Computed values

At the MS-PBEl level, B2GeMnO6 (R-3, No. 148) shows a theoretical max. energy gap near EF of 2.811 eV and a theoretical HOMO-LUMO gap of 2.811 eV.

At the r2SCAN level, Ca3UO6 (calcium uranium oxide) (R-3, No. 148) (remark: without LO-TO splitting) shows a maximum zone-center phonon frequency (no LO-TO splitting) of 728 cm⁻¹.

At the r²SCAN+rVV10 level, ordered LaI0.5Cl2.5 (Pm, No. 6) shows an avg. Bader charge (La) of 2.09 e, an avg. Bader charge (I) of -0.57 e and an avg. Bader charge (Cl) of -0.72 e.

At the r2SCAN level, Mn2Co4AlGe (manganese cobalt aluminum germanide) (R-3m, No. 166) shows a polycrystalline transverse sound velocity of 3.778 km/s and a Debye temperature derived from elastic moduli of 555.5 K.

At the r²SCAN + SOC level, electrons in Sr2MgBiSb (Cmc21) (remark: The undoped crystal's own electrons and holes change the coefficient by 10 μV/K or more up to 10¹⁸ per cm³ at 900 K, and the second set's often at heavier doping and lower temperature too. Those values hang on the gap, and on giving electrons and holes the same relaxation time. r2SCAN usually makes a gap too narrow. HSE06 gives these bands a gap of 0.88 eV) shows a S (900 K, doping 1e+18 cm⁻³) of -425 uV/K, a S (900 K, doping 1e+19 cm⁻³) of -338 uV/K, a S (900 K, doping 1e+20 cm⁻³) of -164 uV/K and a S (900 K, doping 1e+21 cm⁻³) of -75 uV/K.

According to r2SCAN, the Cr-Co compound CrCo2 (Cmcm, No. 63) has a shortest Co–Co distance of 2.48 Å and a nearest-neighbour Cr–Co distance of 2.51 Å.

According to r2SCAN, the point defect Mo_V in KVCl6 (potassium vanadium chloride) (F-43m, No. 216) (1 in every 4 substituted) has a substitution energy of 0.9 eV.

At the r²SCAN with HSE06 band edges level, the point defect H_i in BaTi4O9 (barium titanium oxide) (Pmmn, No. 59) shows a ZPL (h⁺ capture at q = 0) of 3.86 eV, a structural relaxation energy after a defect of charge 0 captures a hole of 0.79 eV, a mean phonon energy of the q → q + 1 hole-capture transition with q = 0 of 87 meV, a Huang–Rhys factor (lower bound) for hole capture in the 0 charge state of 9.1, a classical hole capture barrier (q = 0) of 2.95 eV and an emission peak energy for radiative hole capture in charge state 0 of 3.06 eV.

At the LDA level, Ti2NiAl3 (R-3m) shows a theoretical bandgap of 0.0 eV.

According to PBEsol, BaPd3Ge2 (P6/mmm) has a bulk modulus B of 104 GPa.

At the r2SCAN level, the Ti-Cu-Zn-Sn compound TiCuZnSn (Pmmm, No. 47) shows a 5s-projected electron count per Sn site in the occupied bands of 1.5, a Sn 5s-band center vs. EF (occupied states) of -8.23 eV, a 5p-projected electron count per Sn site in the occupied bands of 3.4 and a Sn 5p-band center vs. EF (occupied states) of -3.72 eV.

At the r2SCAN level, Sr2SnGe2 (strontium tin germanide) (P4/mbm, No. 127) shows a N(EF) with SOC of 0.43 per eV per atom.